DFT results

- hexagonal MnIr<sub>3</sub> (space group P6<sub>3</sub>/mmc): r²SCAN unit cell volume 111.1 Å³, number of atoms in the cell 8